Calculated properties

Within r²SCAN, Ag3Cu2 (Fmmm) is found to have a volume of the unit cell (20 atoms) of 299.5 Å³ and a volume per atom of 14.97 Å³.

Within SCAN, LaSeF (P63mc) is found to have a volume of the unit cell of 147.3 Å³ and a number of formula units Z of 2.

Ca7RuN6 (Pbcn) was studied in r²SCAN, where its volume of the unit cell equals 893.8 Å³ and its number of atoms in the cell equals 56.

PtCu6Al7 (P2/m) was studied in r2SCAN+rVV10, where its volume of the unit cell (14 atoms) equals 183.1 Å³ and its volume per atom equals 13.08 Å³.

SrCu2O2 (I41/amd) was studied in SevenNet-l3i5 (machine-learned potential), where its volume of the unit cell (Z = 4) equals 300.9 Å³.

Pb2HfRuO6 (I4/m) was studied in MACE-MPA-0 (machine-learned potential), where its volume of the unit cell equals 269.7 Å³, its number of atoms in the cell equals 20 and its volume per atom equals 13.48 Å³.

Within GGA-PBEsol, Cs2K2OIBr (I4mm) is found to have a volume of the unit cell of 518.4 Å³ and a number of formula units Z of 2.

Within r²SCAN, ZrTiNi (P4/nmm) is found to have a volume of the unit cell (6 atoms) of 103.6 Å³.

Within HSE03, Be2SnGeP2As2 (C2) is found to have a volume of the unit cell (16 atoms) of 316.0 Å³.

AuHO2 (Pmn21) was studied in GGA-PBE, where its volume of the unit cell equals 82.98 Å³ and its number of formula units Z equals 2.

Rb2ClBr (P4mm) was studied in LDA, where its volume of the unit cell equals 342.7 Å³ and its number of formula units Z equals 3.

Al2B6N5P3 (P3m1) was studied in r²SCAN, where its volume of the unit cell equals 148.8 Å³, its number of formula units Z equals 1 and its volume per atom equals 9.303 Å³.

Cr3GaC2 (P63/mmc) was studied in GGA-PBEsol, where its volume of the unit cell equals 120.4 Å³ and its number of formula units Z equals 2.

Within LDA, HfMoS3Te (P3m1) is found to have a volume of the unit cell of 119.5 Å³, a number of atoms in the cell of 6 and a volume per atom of 19.92 Å³.

Within GGA-PBEsol, Ca4CCl4 (I4/mmm) is found to have a volume of the unit cell (18 atoms) of 380.2 Å³.

Within r²SCAN, Sc6As3TeSe2 (C2/m) is found to have a volume of the unit cell (24 atoms) of 512.3 Å³.